Within DFT (r2SCAN), Ca2Ag3ZnSn4 (space group P-4m2) is found to have a number of electrons in occupied 5p states per Sn atom of 3.4 and an occupied Sn 5p band center relative to the Fermi level of -2.63 eV.